Formula  Symmetry  System  Theory  Remark  Result  expt.
URh6Sn  P4/mmm  (001) facet  r²SCAN  -  surface energy σ 1.67 J/m2  -
BaAg2S2  P-3m1  n-type conduction  r2SCAN with spin–orbit coupling  -  maximum power factor per unit relaxation time (PF/τ) at 300 K 1.8 ×10¹⁰ W/(m K² s); maximum power factor per unit relaxation time (PF/τ) at 600 K 5.0 ×10¹⁰ W/(m K² s); maximum power factor per unit relaxation time (PF/τ) at 900 K 9.0 ×10¹⁰ W/(m K² s)  -
HfTaNb4  C2/m  -  r²SCAN  -  ε′(633 nm) -5.8; imaginary part of the relative permittivity at 633 nm 13  -
AsOF  Cc  holes in the valence band  r2SCAN with spin–orbit coupling  -  Seebeck coefficient at 600 K and a carrier concentration of 1e+18 cm⁻³ 734 μV/K; Seebeck coefficient at 600 K and a carrier concentration of 1e+19 cm⁻³ 535 μV/K; Seebeck coefficient at 600 K and a carrier concentration of 1e+20 cm⁻³ 338 μV/K; Seebeck coefficient at 600 K and a carrier concentration of 1e+21 cm⁻³ 147 μV/K  -
wurtzite BeO  P63mc  +1.5% biaxial strain in the (11-20) plane, other dimensions held  r²SCAN  -  strain energy per atom 4.779 meV per atom; average in-plane stress (σ_xx + σ_yy)/2 (tensile > 0) 7.901 GPa  -
Ta2ReGe  P4/nmm  -  r²SCAN  -  D_calc 15.80 g/cm^3; energy above the lowest-energy combination of other phases 156 meV per atom; cohesive energy 7.10 eV per atom; electronic density of states at the Fermi level N(E_F) 0.32 per eV per atom  -
NaMg(SO4)F  C2/c  (100) surface, ending in O over O and NaMgSF  r²SCAN  -  surface energy σ 0.37 J/m2  -
SrY2Au2  P4/mbm  -  r²SCAN  -  bare Drude plasma energy 2.81 eV; unscreened plasma energy (minimum over polarisation directions) 2.63 eV; energy of the lowest plasmon mode 3.52 eV; width of the transparent window on the high-energy side of the plasmon 0.00 eV; −ε′/ε″ (633 nm) 0.67; α_s (opaque sample) 39 %  -
Fr2RbVF6  R-3m  -  HSE  -  calculated lowest direct bandgap 3.72 eV; bandgap calculated with spin–orbit coupling (SOC) 3.70 eV  -
Al2O3–SiO2–TiO2 glass (29.9 mol% Al2O3, 57.1 mol% SiO2, 13 mol% TiO2)  -  -  r²SCAN  a learned potential made the glass  formation energy per atom -3.007 eV per atom  -
ZnO–SiO2–WO3–GeO2 glass (50 mol% ZnO, 25 mol% SiO2, 20 mol% WO3, 5 mol% GeO2)  -  -  r2SCAN with HSE06's shift  a learned potential made the glass  calculated Tauc bandgap E_g 4.27 eV; refractive index n at λ = 633 nm 1.812  -
Ca2Pd5In  I4/mmm  -  r²SCAN  -  volume-normalized absorption cross section of a small nanosphere in water (400–700 nm) 17 μm²/μm³; volume-normalized absorption cross section of a small nanosphere in water (700–1350 nm) 4.3 μm²/μm³  -
Co2Pd3O9  P-1  -  r²SCAN  -  bulk modulus K 207 GPa  -
Mg2CdZnO4  P-4m2  [001] axis strained uniaxially by -0.5%  BLYP  -  calculated band gap E_g 1.41 eV  -
La3Al2  Immm  -  r²SCAN  -  ε′(633 nm) -2.0; imaginary part of the relative permittivity at 633 nm 25  -
SrCaSn2O6  Pmc21  -  r²SCAN  -  effective longitudinal optical phonon frequency 62 meV  -
Pb2SeS  R-3m  -  r2SCAN+rVV10  -  hull distance 4 meV per atom; cohesive energy 3.66 eV per atom; D_calc 7.91 g/cm^3; formation energy per atom including spin-orbit coupling -0.552 eV per atom  -
NbVMnNi9  R3m  -  r2SCAN with spin–orbit coupling  -  μ_orb of V (spins ∥ c) -0.006 μB; vanadium orbital moment m_orb for S ∥ a 0.002 μB  -
BeAl2O4(101) [Pnma]/GaN(11-20) [P63mc]  -  -  r2SCAN+rVV10  -  interfacial work of separation 1.50 J/m2; shortest interfacial contact distance 1.63 Å; interface dipole barrier -0.799 eV  -
cubic perovskite KMnF3  -  -  optB86b-vdW  -  modulus of elasticity in shear (isotropic) 28.9 GPa; isotropic Young's modulus 75.5 GPa; polycrystalline Poisson's ratio ν 0.306; elastic stiffness constant C11 114 GPa; elastic stiffness constant C12 40.4 GPa; elastic stiffness constant C13 40.4 GPa  shear modulus = 30.96 GPa (cubic perovskite, 298 K, Hill average of single-crystal elastic constants, ultrasonic pulse), Poisson's ratio = 0.294 (cubic perovskite, 298 K, Hill average of single-crystal elastic constants, ultrasonic pulse), C11 = 115.3 GPa (perovskite, 293 K, sound velocity), C12 = 40.5 GPa (perovskite, single crystal, 298 K, Brillouin light scattering)
RbYMnTe3  Cmcm  -  r2SCAN+rVV10  -  volume per atom 34.3 Å³ per atom  -
Al6N3P2As  Pm  V_{Al}^{0} center (site 6 of 6), supercell of 24 atoms  DFT-LDA  -  calculated ε(lowest unoccupied) − ε(highest occupied) 0.000 eV  -
Cd6ZnS2Se5  R3m  -3.6% biaxial strain in the (0001) plane, other dimensions held  HSE  -  calculated band gap E_g 1.68 eV  -
Ir2Ni4In2C  P4/mmm  -  rSCAN  doubtful: it includes the strain energy of another functional's geometry  formation enthalpy -0.11 eV per atom  -